hexagonal SmZnGa [P6_3/mmc, hexagonal]; r²SCAN; energy above hull 23 meV/atom; states at Fermi level 0.39 per eV per atom; unenhanced Sommerfeld coefficient 2.79 mJ/(mol K²); density 7.49 g/cm³